Simulation summary

Within PET-OMAD-S (machine-learned potential), ScInN₂ in #122 is found to have an elastic constant C44 of 61.77 GPa, a Poisson's ratio (Hill average) of 0.358, a longitudinal speed of sound in a polycrystal of 6.058 km/s, a transverse speed of sound in a polycrystal of 2.850 km/s and an elastic Debye temperature of 388.7 K. Mg₄Ag₃PdSb₄ in #215 was studied in PET-OMAD-S (machine-learned potential), where its volume equals 22.0 Å³ per atom.